At the PBEsol level, GdPd2Si2 in Fmmm shows a cell volume V (20 atoms) of 335.9 Å³.

At the r2SCAN level, Ba2Pd3AuIn4 in P-4m2, no. 115 shows a cell volume V of 251.7 Å³ and a number of formula units Z of 1.

At the SCAN level, B1 yttrium monosulfide shows a unit cell volume of 168.6 Å³ and a number of atoms in the cell of 8.

At the HSE06 level, In4NAs2Sb in P3m1, no. 156 shows a unit cell volume of 211.6 Å³, a number of atoms in the cell of 8 and a volume per atom of 26.45 Å³.

At the r2SCAN level, CrNi9Al2 in P4/mmm, no. 123 shows a unit cell volume (12 atoms) of 131.0 Å³.

At the r²SCAN+rVV10 level, Cs2SnH2Cl4 in C2/m, no. 12 shows a unit cell volume (Z = 2) of 513.9 Å³ and a volume per atom of 28.55 Å³.

According to r2SCAN, SrPt3Tl2 in P6/mmm, no. 191 has a volume of the unit cell of 130.3 Å³ and a number of formula units Z of 1.

At the MACE-MPA-0 (machine-learned potential) level, Nb3Zn2In in P4/mmm, no. 123 shows a unit-cell volume (6 atoms) of 103.5 Å³.

At the r2SCAN level, NaB6 in Pm-3m, no. 221 shows a unit-cell volume of 71.61 Å³ and a number of atoms in the cell of 7.

According to PBEsol, Cs2AgAuBr3Cl3 in Fmm2, no. 42 has a cell volume (40 atoms) of 1227 Å³.

According to PBE, PtNiGeSi in Pm, no. 6 has a unit cell volume of 116.5 Å³ and a number of formula units Z of 2.

According to r2SCAN, Y3Au4Zn2 in Imm2 has a unit cell volume (Z = 4) of 752.8 Å³.

At the PBEsol level, ThZn2 in P6/mmm, no. 191 shows a cell volume (3 atoms) of 61.84 Å³.

According to r2SCAN, Ca3RhAs2 in Pnma has a unit cell volume (Z = 4) of 571.4 Å³.

According to r²SCAN+D4, yttrium oxynitrate in Pmmn, no. 59 has a unit cell volume of 138.2 Å³, a number of atoms in the cell of 12 and a volume per atom of 11.52 Å³.

According to PET-MAD-S 1.6+D3(BJ) (machine-learned potential), ordered InSe0.5S0.5 in P-6m2, no. 187 has a unit-cell volume (8 atoms) of 222.1 Å³ and a volume per atom of 27.76 Å³.

At the r2SCAN level, NaTiTaS4 in P2/m shows a unit cell volume (7 atoms) of 142.5 Å³ and a volume per atom of 20.35 Å³.

At the SCAN level, Ba5Mo2Tc3O15 in P63/mmc, no. 194 shows a cell volume V of 668.5 Å³ and a number of atoms in the cell of 50.

At the MACE-MPA-0+D3(BJ) (machine-learned potential) level, Ir4As4TeS3 in R3, no. 146 shows a cell volume (hexagonal axes) of 618.7 Å³ and a number of formula units Z of 3.

At the r2SCAN level, Cs4TeSeS4 in Cm, no. 8 shows a cell volume of 731.7 Å³, a number of formula units Z of 2 and a volume per atom of 36.58 Å³.

At the r2SCAN level, GaCrTaO6 in P42nm, no. 102 shows a volume of the unit cell (Z = 2) of 186.5 Å³ and a volume per atom of 10.36 Å³.

At the r2SCAN level, SrCaAsI in Pmm2, no. 25 shows a unit-cell volume (Z = 1) of 178.7 Å³.

According to EAM (force field), Ta5Ti3 in Im-3m, no. 229 has a conventional cell volume of 286.2 Å³ and a number of formula units Z of 2.

At the r²SCAN+D3(BJ)-ATM level, ordered Cd0.75Hg0.25Te in R3m, no. 160 shows a unit cell volume (hexagonal axes) of 835.4 Å³, a number of atoms in the cell of 24 and a volume per atom of 34.81 Å³.

At the PET-OMAD-S (machine-learned potential) level, In3AlGa2P3As3 in Cm, no. 8 shows a unit cell volume of 577.8 Å³ and a number of formula units Z of 2.

According to PBE, Ga5P3As2 in R3m has a volume of the conventional unit cell (hexagonal axes) of 658.8 Å³ and a number of atoms in the cell of 30.

At the r2SCAN level, PtPd2Al in P4/mmm, no. 123 shows a cell volume (Z = 1) of 58.27 Å³.

According to SevenNet-0 (machine-learned potential), Al3Ni in Pm-3m has a conventional cell volume of 56.68 Å³ and a number of atoms in the cell of 4.

At the MACE-MPA-0 (machine-learned potential) level, W5VN6 in P-6m2, no. 187 shows a unit cell volume of 115.9 Å³ and a number of atoms in the cell of 12.

According to MACE-MPA-0 (machine-learned potential), Sr2LiAuIn4 in Amm2, no. 38 has a unit cell volume of 423.6 Å³ and a number of atoms in the cell of 16.

According to PBE, Ho2CoIn8 in P4/mmm has a cell volume V of 257.1 Å³ and a number of atoms in the cell of 11.

According to r2SCAN, Na3LiH4Te4 in P1, no. 1 (remark: doubtful) has a unit cell volume of 346.5 Å³ and a number of formula units Z of 1.